Calculated properties

r2SCAN+rVV10 gives HgCs2S2 (Pbam, #55) an average QTAIM atomic volume of Cs of 37.7 Å³, an average QTAIM atomic volume of Hg of 35.5 Å³ and an average QTAIM atomic volume of S of 35.3 Å³.
HSE06 hybrid DFT gives SrMn2P2O8 (R-3, #148) a computed Eg of 5.70 eV.
r2SCAN+rVV10 predicts that Fd-3m NdPt2(111) on C2/m Sc2Si2O7(110) (remark: this method failed a lab check: work of separation) has a W_sep of 1.45 J/m².
r2SCAN+rVV10 gives La4P3Cl (Cmmm, #65) a shortest La–P distance of 2.92 Å and a shortest La–Cl distance of 3.07 Å.
r2SCAN+rVV10 gives C10H10Cl2HgN6O2 (P-1, #2) an n-type DOS effective mass of 9.2 m0, a conduction-band effective DOS at 300 K of 7e+20 cm^-3, a CB1–CB2 separation of 0.00 eV, a mh of 2.5 m0, a hole DOS mass mdh of 4.5 m0 and a VB effective density of states at 300 K of 2.4e+20 cm^-3.
r2SCAN meta-GGA gives ordered BaMg2.5Zn2.5 (Pmmm, #47) a (1/ρ)(dρ/dT) at 300 K of 0.35 % per K, an electrical resistivity at 77 K of 5.1 μΩ-cm, a resistivity of a 8 nm nanowire along the most favorable of the three axes at 300 K of 23 μΩ-cm, a current-weighted carrier mean free path ℓ (300 K) of 6.1 nm, a transport relaxation time τtr (Drude model, 300 K) of 8.8 fs and an electronic thermal conductivity from the Wiedemann–Franz law at 300 K of 27 W/(m·K).
r2SCAN+rVV10 predicts that fluoralforsite (barium fluoride phosphate) has a G of 31 GPa and a tensile modulus of 82 GPa.
HSE06 hybrid DFT predicts that BeCa3N2O (P4/mmm, #123) has a computed smallest valence-to-conduction band gap at the same k-point of 2.365 eV and a hole effective mass (harmonic mean over directions) of 0.724 m0.
r2SCAN+rVV10 predicts that amorphous Hf40Y28Ta27La5 oxide (remark: a learned potential made the glass) has an isochoric specific heat capacity from harmonic phonons at 100 K of 0.134 kJ/(kg K), an isochoric specific heat capacity from harmonic phonons at 150 K of 0.197 kJ/(kg K), an isochoric specific heat capacity from harmonic phonons at 200 K of 0.246 kJ/(kg K), an isochoric specific heat capacity from harmonic phonons at 250 K of 0.282 kJ/(kg K), an isochoric specific heat capacity from harmonic phonons at 300 K of 0.309 kJ/(kg K) and an isochoric specific heat capacity from harmonic phonons at 400 K of 0.342 kJ/(kg K).
HSE12s predicts that the (100) face of ZnRh2Y2 (C2/c, #15) (4.8 Å thick layer) (remark: doubtful: it includes the strain energy of another functional's geometry) has a surface energy per unit area of 1.23 J/m².
r2SCAN meta-GGA gives Li3ScNi2 (Pm) an atomic volume of 15.6 Å3/atom.
PET-OMAD-S (machine-learned potential) gives TiTaCN (C2/m) a ΔEf of -1.26 eV/atom.